Formula	Symmetry	Theory	Result
tetragonal CsSr2F5	I4/mmm, #139	r2SCAN+rVV10+SOC	cell volume V 306.3 Å³; number of formula units Z 2; volume per atom 19.15 Å³
rhombohedral Lu2S3	R-3m, #166	vdW-DF2	unit-cell volume (hexagonal axes, Z = 3) 400.2 Å³; volume per atom 26.68 Å³
GeSiC2	P63mc	DFT (PBE)	unit-cell volume (8 atoms) 90.63 Å³; volume per atom 11.33 Å³
cubic MgHfIrAl	F-43m, #216	DFT (PBEsol)	unit cell volume (16 atoms) 257.5 Å³; volume per atom 16.10 Å³
rhombohedral Ga4NP2As	R3m, #160	GFN1-xTB (tight binding)	unit cell volume (hexagonal axes) 492.3 Å³; number of formula units Z 3
tetragonal Fe8N	I4/mmm, #139	DFT (PBEsol)	conventional cell volume (18 atoms) 190.6 Å³
orthorhombic AlTaO4	Cmmm, #65	PET-OMAD-S (machine-learned potential)	volume of the conventional unit cell (Z = 2) 123.9 Å³
monoclinic Ta3Te5Se	Cm, #8	r2SCAN+D3(BJ)	unit-cell volume (18 atoms) 464.4 Å³; volume per atom 25.80 Å³